Computed values

- Bi$_2$Ni$_2$P$_2$Pd$_2$Zr$_3$ in Pm, monoclinic: PBEsol+DMFT coefficient of the T-linear term in the electronic heat capacity 8.44 mJ/(mol K²)
- Sn4SbTe2S in P2/m: r2SCAN+rVV10 energy above the hull (EAH) 68 meV atom⁻¹, atomization energy per atom 3.30 eV/atom, total density of states (TDOS) at E$_F$ 0.38 per eV per atom, bare linear specific-heat coefficient γ$_b$ 7.20 mJ/(mol K²), crystal density 6.40 g cm⁻³, heat of formation with spin-orbit effects included -0.198 eV/atom
- In$_2$K$_2$Te$_3$ in C2/m, monoclinic: r2SCAN+rVV10, harmonic first phonon band gap edge ratio from r2SCAN (upper/lower, 1 when there is no gap) 1.08, vibrational zero-point energy at the r²SCAN level 18.3 meV atom⁻¹, r2SCAN vibrational entropy at 298 K 329.7 J/(mol K)
- CaP$_2$Pt$_5$ in Immm, orthorhombic: DFT-r2SCAN energy above the hull (EAH) 94 meV atom⁻¹, atomization energy per atom 5.36 eV/atom, total density of states (TDOS) at E$_F$ 0.55 per eV per atom, bare linear specific-heat coefficient γ$_b$ 10.40 mJ/(mol K²), crystal density 13.49 g cm⁻³, heat of formation with spin-orbit effects included -0.673 eV/atom
- GeNi$_2$Pt in P4/mmm, tetragonal: DFT-r2SCAN energy above the hull (EAH) 17 meV atom⁻¹, atomization energy per atom 4.99 eV/atom, total density of states (TDOS) at E$_F$ 0.36 per eV per atom, bare linear specific-heat coefficient γ$_b$ 3.40 mJ/(mol K²), crystal density 12.81 g cm⁻³, heat of formation with spin-orbit effects included -0.264 eV/atom
- AgCa$_2$S$_4$Y in P2/m, monoclinic: DFT-r2SCAN Cv (T = 50 K) 55.2 J/(mol K), Cv (T = 100 K) 120.0 J/(mol K), Cv (T = 200 K) 172.0 J/(mol K), Cv (T = 298 K) 186.4 J/(mol K), Cv (T = 600 K) 196.0 J/(mol K), Cv (T = 1000 K) 198.4 J/(mol K)
- CaNiZnGe2 in I-4m2: DFT-r2SCAN energy above the hull (EAH) 18 meV atom⁻¹, atomization energy per atom 3.65 eV/atom, total density of states (TDOS) at E$_F$ 0.40 per eV per atom, bare linear specific-heat coefficient γ$_b$ 4.70 mJ/(mol K²), crystal density 5.93 g cm⁻³
- O$_8$Sr$_3$Ta$_2$ in C2/c, monoclinic: DFT-r2SCAN Cv (T = 50 K) 48 J/(mol K), Cv (T = 100 K) 118 J/(mol K), Cv (T = 200 K) 208 J/(mol K), Cv (T = 298 K) 255 J/(mol K), Cv (T = 600 K) 303 J/(mol K), Cv (T = 1000 K) 316 J/(mol K)
- amorphous Ni76Mo14N10: DFT-r2SCAN (remark: a learned potential made the glass; some cells are partly ordered) lattice vibrational entropy at room temperature 3.52 k_B per atom, ZPE 40.3 meV atom⁻¹
- ZrRuIr2 in P4/mmm: DFT-r2SCAN energy above the hull (EAH) 50 meV atom⁻¹, atomization energy per atom 7.16 eV/atom, total density of states (TDOS) at E$_F$ 1.02 per eV per atom, bare linear specific-heat coefficient γ$_b$ 9.64 mJ/(mol K²), crystal density 15.55 g cm⁻³, heat of formation with spin-orbit effects included -0.603 eV/atom
- AlSiZr in Cmcm, orthorhombic: DFT-r2SCAN energy above the hull (EAH) 56 meV atom⁻¹, atomization energy per atom 5.26 eV/atom, total density of states (TDOS) at E$_F$ 0.46 per eV per atom, bare linear specific-heat coefficient γ$_b$ 3.24 mJ/(mol K²), crystal density 4.79 g cm⁻³
- CoSn$_2$ in I4/mcm, tetragonal: PBEsol+DMFT at 600 K with a fixed double counting magnetic-ion share of the DMFT DOS at the gap edge where that share is smaller (0 if gapless or if a wide band sets the gap) 0.00 %, electronic heat capacity coefficient by DMFT 5.16 mJ/(mol K²)
- BiTaTi$_2$ in P4/mmm, tetragonal: DFT-r2SCAN minimum optical phonon frequency ω$_{min}$ at the Γ point (imaginary modes negative) 101.5 cm⁻¹, isotropically averaged linear thermal expansion coefficient (TEC) at room temperature 9.866 ppm/°C, α$_{⊥c}$(300 K) 8.670 ppm/°C, c-axis coefficient of thermal expansion (CTE) at room temperature 12.26 ppm/°C, Grüneisen parameter at room temperature 1.832, constant-pressure heat capacity (Cp) at room temperature 97.92 J/(mol K)
- Ba$_2$F$_6$OTi in Cc, monoclinic: a learned potential, harmonic, on a structure that the potential relaxed and DFT didn't edge ratio ν$_{high}$/ν$_{low}$ of the lowest-lying vibrational band gap predicted by an ML potential (1 for a gapless spectrum) 1.02, zero-point energy from a machine-learned potential 48.7 meV atom⁻¹, vibrational entropy at 298 K from a machine-learning potential 269 J/(mol K)
- Ir$_2$Mg$_3$Sr$_2$ in C2/m, monoclinic: DFT-r2SCAN energy above the hull (EAH) 31 meV atom⁻¹, atomization energy per atom 3.58 eV/atom, total density of states (TDOS) at E$_F$ 0.41 per eV per atom, bare linear specific-heat coefficient γ$_b$ 6.79 mJ/(mol K²), crystal density 6.33 g cm⁻³, heat of formation with spin-orbit effects included -0.277 eV/atom
- Ir2ZnSn in I4/mmm: DFT-r2SCAN energy above the hull (EAH) 61 meV atom⁻¹, atomization energy per atom 4.93 eV/atom, total density of states (TDOS) at E$_F$ 0.25 per eV per atom, bare linear specific-heat coefficient γ$_b$ 2.36 mJ/(mol K²), crystal density 15.46 g cm⁻³, heat of formation with spin-orbit effects included -0.156 eV/atom